Simulation summary

Ge2As2Te5 (P-3m1, trigonal)
functional: derived from G0W0@r²SCAN
computed mismatch between the G0W0 gap and 0.8 eV: 0.31 eV